DFT results

| formula | space group | functional | result |
|---|---|---|---|
| rhombohedral LaHfZn₁₇ | No. 160 | r2SCAN | La-5d N(EF) per eV per La atom 0.56; La-4f N(EF) per eV per La atom 0.066; Hf-5d N(EF) per eV per Hf atom 0.65; Zn-3d N(EF) per eV per Zn atom 0.005 |
| triclinic Pd₈AuSi₂ | No. 1 | r2SCAN | Pd-4d N(EF) per eV per Pd atom 0.30; Au-5d N(EF) per eV per Au atom 0.16; Si-3p N(EF) per eV per Si atom 0.39 |
| NiPt3Si4 | P21/m | r2SCAN | Ni-3d N(EF) per eV per Ni atom 0.39; Pt-5d N(EF) per eV per Pt atom 0.17; Si-3p N(EF) per eV per Si atom 0.18 |
| orthorhombic YCoAl₄ | No. 51 | r2SCAN | Y-4d N(EF) per eV per Y atom 0.56; Co-3d N(EF) per eV per Co atom 0.53; Al-3p N(EF) per eV per Al atom 0.11 |
| orthorhombic Y₂CoGe₃ | No. 25 | r2SCAN | Y-4d N(EF) per eV per Y atom 0.38; Co-3d N(EF) per eV per Co atom 0.61; Ge-4s N(EF) per eV per Ge atom 0.024; Ge-4p N(EF) per eV per Ge atom 0.16 |
| ScZr2Al6 | P6/mmm | r2SCAN | Sc-3d N(EF) per eV per Sc atom 0.50; Zr-4d N(EF) per eV per Zr atom 0.75; Al-3p N(EF) per eV per Al atom 0.13 |
| tetragonal HfNbSn₄ | No. 140 | r2SCAN | Hf-5d N(EF) per eV per Hf atom 0.68; Nb-4d N(EF) per eV per Nb atom 1.16; Sn-5s N(EF) per eV per Sn atom 0.041; Sn-5p N(EF) per eV per Sn atom 0.34 |
| tetragonal UNiGa₅ | No. 123 | r2SCAN | U-6d N(EF) per eV per U atom 0.39; U-5f N(EF) per eV per U atom 1.33; Ni-3d N(EF) per eV per Ni atom 0.41; Ga-4s N(EF) per eV per Ga atom 0.031; Ga-4p N(EF) per eV per Ga atom 0.19 |
| DyCrB4 | Pbam | r2SCAN | Dy-5d N(EF) per eV per Dy atom 0.080; Cr-3d N(EF) per eV per Cr atom 0.10; B-2p N(EF) per eV per B atom 0.012 |
| hexagonal Mg₃PtIn₃Ge₂ | No. 189 | r2SCAN | Pt-5d N(EF) per eV per Pt atom 0.040; In-5s N(EF) per eV per In atom 0.028; In-5p N(EF) per eV per In atom 0.13; Ge-4s N(EF) per eV per Ge atom 0.007; Ge-4p N(EF) per eV per Ge atom 0.34 |
| monoclinic Cs₂HgU₃S₈ | No. 8 | r2SCAN+rVV10 | Hg-5d N(EF) per eV per Hg atom 0.00; U-6d N(EF) per eV per U atom 0.036; U-5f N(EF) per eV per U atom 0.57; S-3p N(EF) per eV per S atom 0.016 |
| Ca5Pa3N8 | R-3m | r2SCAN | Ca-3d N(EF) per eV per Ca atom 0.42; Pa-6d N(EF) per eV per Pa atom 0.38; Pa-5f N(EF) per eV per Pa atom 1.29; N-2p N(EF) per eV per N atom 0.031 |
| Ag2Au3Sn2 | P-1 | r2SCAN | Ag-4d N(EF) per eV per Ag atom 0.043; Au-5d N(EF) per eV per Au atom 0.087; Sn-5s N(EF) per eV per Sn atom 0.079; Sn-5p N(EF) per eV per Sn atom 0.50 |
| tetragonal HfZrPd | No. 107 | r2SCAN | Hf-5d N(EF) per eV per Hf atom 0.60; Zr-4d N(EF) per eV per Zr atom 0.70; Pd-4d N(EF) per eV per Pd atom 0.23 |
| monoclinic Cs₃PtP₂ | No. 15 | r2SCAN+rVV10 | Pt-5d N(EF) per eV per Pt atom 0.14; P-3p N(EF) per eV per P atom 0.23 |
| Sc6Pd2In | Immm | r2SCAN | Sc-3d N(EF) per eV per Sc atom 0.88; Pd-4d N(EF) per eV per Pd atom 0.086; In-5s N(EF) per eV per In atom 0.011; In-5p N(EF) per eV per In atom 0.17 |
| Sc5HfSb6 | C2/m | r2SCAN+rVV10 | Sc-3d N(EF) per eV per Sc atom 0.34; Hf-5d N(EF) per eV per Hf atom 0.51; Sb-5s N(EF) per eV per Sb atom 0.002; Sb-5p N(EF) per eV per Sb atom 0.080 |
| monoclinic Mg₃RhBi | No. 6 | r2SCAN | Rh-4d N(EF) per eV per Rh atom 0.39; Bi-6s N(EF) per eV per Bi atom 0.023; Bi-6p N(EF) per eV per Bi atom 0.43 |
| tetragonal Sr₃Cr₂O₆ | No. 139 | r2SCAN+U | Sr-4d N(EF) per eV per Sr atom 0.006; Cr-3d N(EF) per eV per Cr atom 0.053; O-2p N(EF) per eV per O atom 0.011 |
| tetragonal Mg₅Rh₄Pd | No. 123 | r2SCAN | Rh-4d N(EF) per eV per Rh atom 0.56; Pd-4d N(EF) per eV per Pd atom 0.13 |
| tetragonal Ca₃GaSn₁₂ | No. 123 | r2SCAN | Ca-3d N(EF) per eV per Ca atom 0.27; Ga-4s N(EF) per eV per Ga atom 0.19; Ga-4p N(EF) per eV per Ga atom 0.14; Sn-5s N(EF) per eV per Sn atom 0.053; Sn-5p N(EF) per eV per Sn atom 0.34 |
| tetragonal Ti₃Ag₂ | No. 139 | r2SCAN | Ti-3d N(EF) per eV per Ti atom 0.86; Ag-4d N(EF) per eV per Ag atom 0.047 |
| Heusler Co₂VSi | - | r2SCAN | Co-3d N(EF) per eV per Co atom 0.27; V-3d N(EF) per eV per V atom 1.97; Si-3p N(EF) per eV per Si atom 0.075 |
| orthorhombic BaSrNi₂As₄ | No. 38 | r2SCAN | Ba-5d N(EF) per eV per Ba atom 0.17; Sr-4d N(EF) per eV per Sr atom 0.13; Ni-3d N(EF) per eV per Ni atom 0.49; As-4s N(EF) per eV per As atom 0.030; As-4p N(EF) per eV per As atom 0.30 |
| La3Ni2Pt7 | R-3m | r2SCAN | La-5d N(EF) per eV per La atom 0.54; La-4f N(EF) per eV per La atom 0.070; Ni-3d N(EF) per eV per Ni atom 0.55; Pt-5d N(EF) per eV per Pt atom 0.27 |
| monoclinic K₃Ag₂NiBr₉ | No. 11 | r2SCAN+U+rVV10 | Ag-4d N(EF) per eV per Ag atom 0.42; Ni-3d N(EF) per eV per Ni atom 0.096; Br-4p N(EF) per eV per Br atom 0.26 |
| Y5AgSi2 | I4/mcm | r2SCAN | Y-4d N(EF) per eV per Y atom 0.76; Ag-4d N(EF) per eV per Ag atom 0.032; Si-3p N(EF) per eV per Si atom 0.14 |
| orthorhombic Zr₁₁Co₄In₉ | No. 65 | r2SCAN | Zr-4d N(EF) per eV per Zr atom 0.59; Co-3d N(EF) per eV per Co atom 0.27; In-5s N(EF) per eV per In atom 0.014; In-5p N(EF) per eV per In atom 0.14 |
| MgNi6As3P | P-6m2 | r2SCAN | Ni-3d N(EF) per eV per Ni atom 0.61; As-4s N(EF) per eV per As atom 0.067; As-4p N(EF) per eV per As atom 0.35; P-3p N(EF) per eV per P atom 0.43 |
| tetragonal Ni₅RhPt₄ | No. 123 | r2SCAN | Ni-3d N(EF) per eV per Ni atom 1.15; Rh-4d N(EF) per eV per Rh atom 0.80; Pt-5d N(EF) per eV per Pt atom 0.51 |
| orthorhombic Sc₃PtGaAl₂Ge₂ | No. 38 | r2SCAN | Ge-4p N(EF) per eV per Ge atom 0.15 |
| tetragonal Mo₂Co | No. 140 | r2SCAN | Mo-4d N(EF) per eV per Mo atom 0.87; Co-3d N(EF) per eV per Co atom 0.75 |